1. Y4NbN5 in C2/m, (31-2) surface: r2SCAN work function 1.8 eV
2. Mn4Co3 in R-3, rhombohedral, (10-10) slab: r2SCAN work function 4.2 eV
3. Ca3Pd2Zn9 in Immm, (011) surface: r2SCAN work function 3.6 eV
4. InGa3, (100) film, about 8 Å thick ({110} on the underlying tetragonal axes): HISS work function 4.3 eV
5. Y8Si11 in Imm2, orthorhombic, (001) slab, outermost layer 2 Y, subsurface 2 Si and 2 Si: r2SCAN work function 2.4 eV
6. TiNbRu2 in Cmmm, orthorhombic, (041) slab: r2SCAN work function 4.5 eV
7. WMoCr in P3m1, trigonal, (11-20) slab, slab thickness = 8.6 Å: PBEsol work function 4.8 eV
8. AgIn3Sb2Te2 in P-4m2, tetragonal, (101) slab, outermost layer Sb, subsurface In, Sb and In: r2SCAN+rVV10 work function 5.4 eV
9. Y14ScIn in P4/mmm, tetragonal, (100) slab, outermost layer Y0.5In0.5 (out of Y3In), subsurface 4 Y: r2SCAN work function 3.2 eV
10. Sc2GaAs in Cmcm, orthorhombic, (010) slab: r2SCAN work function 4.1 eV
11. Ru2Co3Ni in P3m1, trigonal, (11-20) slab, slab thickness = 6.5 Å: HSEsol (remark: doubtful) work function 4.5 eV
12. GdPd5Al2 in I4/mmm, tetragonal, (114) slab: r2SCAN work function 4.4 eV